compound & symmetry & theory & result \\
\hline
Bi2RuFeO6 & R3 & PET-OMat-S (machine-learned potential) & cell volume V (hexagonal axes, Z = 3) 397.0 Å³ \\
YHg$_2$Al$_2$ & No. 139 & DFT-LDA & cell volume V (10 atoms) 201.7 Å³; volume per atom 20.17 Å³ \\
Ba$_2$Zn$_3$ & No. 43 & r²SCAN & cell volume V 1167 Å³; number of formula units Z 8 \\
K2Li2HfTe4 & C2/m & r²SCAN & cell volume V 542.6 Å³; number of atoms in the cell 18; volume per atom 30.14 Å³ \\
PdAuCu3 & C2/c & EAM (force field) & cell volume V 271.4 Å³; number of formula units Z 4; volume per atom 13.57 Å³ \\
rutile SnO$_2$ & - & MACE-MPA-0 (machine-learned potential) & cell volume V 75.20 Å³; number of formula units Z 2 \\
Ca$_4$ScNb$_3$N$_8$ & No. 166 & r²SCAN & cell volume V (hexagonal axes, 48 atoms) 588.0 Å³; volume per atom 12.25 Å³ \\
Co$_2$Ir & No. 139 & SCAN & cell volume V 70.06 Å³; number of atoms in the cell 6 \\
ZrPtS$_2$Se$_2$ & No. 6 & PET-MAD-S 1.6+D3(BJ) (machine-learned potential) & cell volume V (6 atoms) 133.0 Å³ \\
B2 TiRh & Pm-3m & r²SCAN & cell volume V 29.63 Å³; number of atoms in the cell 2 \\
MnCo2PdNi4 & P-4m2 & SevenNet-l3i5 (machine-learned potential) & cell volume V (8 atoms) 92.48 Å³ \\
LaScN₂ & P3m1, #156 & r2SCAN+SOC & cell volume V (Z = 3) 177.4 Å³ \\
La$_5$Ag$_4$Al & No. 123 & PET-OMAD-S (machine-learned potential) & cell volume V 264.1 Å³; number of formula units Z 1 \\
CoAg2Al5 & P-3m1 & PET-OMat-S (machine-learned potential) & cell volume V 125.0 Å³; number of atoms in the cell 8; volume per atom 15.63 Å³ \\
Li4Ti3S8 & R-3m & r²SCAN & cell volume V (hexagonal axes, 45 atoms) 820.4 Å³ \\
MoWO$_5$ & No. 107 & PET-OMAD-S (machine-learned potential) & cell volume V (Z = 2) 244.6 Å³; volume per atom 17.47 Å³ \\
WC-type TaN & - & SevenNet-0 (machine-learned potential) & cell volume V 21.89 Å³; number of atoms in the cell 2; volume per atom 10.95 Å³ \\
Co2Ni4AlGe5 & I4/mmm & HSE & cell volume V 292.6 Å³; number of atoms in the cell 24 \\
Te-I & - & PET-OMat-S (machine-learned potential) & cell volume V 105.5 Å³; number of atoms in the cell 3 \\
Sc3Bi2Te & P63/mmc & r²SCAN & cell volume V (12 atoms) 320.3 Å³; volume per atom 26.69 Å³ \\
Ni$_3$In$_2$ & No. 194 & MACE-MPA-0 (machine-learned potential) & cell volume V 311.7 Å³; number of atoms in the cell 20 \\
ZnGa2Se4 & Fd-3m & AM05 & cell volume V (56 atoms) 1217 Å³; volume per atom 21.72 Å³ \\
TiW$_2$SnS$_8$ & No. 12 & GGA-PBE & cell volume V (24 atoms) 508.8 Å³; volume per atom 21.20 Å³ \\
MgLaLuSiO$_6$ & No. 146 & r2SCAN+D4 & cell volume V (hexagonal axes) 318.0 Å³; number of atoms in the cell 30 \\
USn & No. 123 & GGA-PBEsol & cell volume V (Z = 1) 45.18 Å³ \\
SnSiTe & No. 129 & PBE+D3(BJ) & cell volume V (6 atoms) 143.6 Å³; volume per atom 23.94 Å³ \\
Zn2GeP2Br2 & C2 & GGA-PBE & cell volume V (14 atoms) 359.8 Å³; volume per atom 25.70 Å³ \\
TiVO$_4$ & No. 65 & PET-OMat-S (machine-learned potential) & cell volume V 126.2 Å³; number of formula units Z 2 \\
CoWO₄(CO₂) & Pc, #7 & r2SCAN+U+rVV10 & cell volume V 846.0 Å³; number of formula units Z 8 \\
Co$_9$Si$_4$B$_2$ & No. 121 & r²SCAN & cell volume V 298.5 Å³; number of atoms in the cell 30; volume per atom 9.950 Å³ \\
GdAg$_2$ & No. 139 & HSE06+D3 & cell volume V 124.1 Å³; number of formula units Z 2; volume per atom 20.68 Å³ \\
LaTcSiH & P4/nmm & r²SCAN & cell volume V 138.3 Å³; number of formula units Z 2 \\